At the rev-vdW-DF2 level, Ta2PbS6 (C2/m) shows a unit cell volume (18 atoms) of 370.2 Å³ and a volume per atom of 20.57 Å³.
According to AM05, BaPb3S4 (P4/mmm) has a unit cell volume (Z = 1) of 223.4 Å³.
According to r2SCAN, Zn2Mg2S3Se (P4/mmm, #123) has a volume of the unit cell of 141.1 Å³, a number of formula units Z of 1 and a volume per atom of 17.64 Å³.
At the PBEsol+D3 level, zinc-blende CdS (F-43m, #216) shows a unit-cell volume of 194.1 Å³, a number of formula units Z of 4 and a volume per atom of 24.27 Å³.
At the r2SCAN+rVV10 level, 2H-WTe2 (P6_3/mmc, #194) shows a unit cell volume of 155.0 Å³ and a number of formula units Z of 2.
According to BEEF-vdW, SnHgAg2S2Se2 (Fmm2, #42) has a unit cell volume of 900.0 Å³, a number of formula units Z of 4 and a volume per atom of 28.13 Å³.
At the r2SCAN level, ZnPd3Tc4 (P-6m2, #187) shows a unit cell volume of 114.3 Å³ and a number of atoms in the cell of 8.
According to r2SCAN+rVV10, ZnBiKTe3 (P2_1/m, #11) has a volume of the unit cell of 417.7 Å³, a number of formula units Z of 2 and a volume per atom of 34.81 Å³.